Simulation summary

## Gd2ZnSb4 (space group P-4m2)
r2SCAN+rVV10 results
unit cell volume: 183.5 Å³
number of formula units Z: 1
volume per atom: 26.22 Å³

## MgCdZnS₃ (space group P3m1)
MACE-MPA-0 (machine-learned potential) results
unit cell volume: 110.6 Å³
number of formula units Z: 1